Simulation summary

Within DFT-r2SCAN, Ge₂PtRuY [I4̄m2] is found to have an Y 4d orbital occupancy per atom of 2.0, an occupied Y 4d band center relative to the Fermi level of -2.93 eV, a Ru 4d orbital occupancy per atom of 7.5, an occupied Ru 4d band center relative to the Fermi level of -2.56 eV, a Pt 5d orbital occupancy per atom of 8.9 and an occupied Pt 5d band center relative to the Fermi level of -4.49 eV.
CuV₂Zn [Pmma] was studied in DFT-r2SCAN, where its size of the Zn NMR quadrupolar coupling C_Q equals 7.91 MHz and its highest NQR transition frequency for Zn equals 2.13 MHz.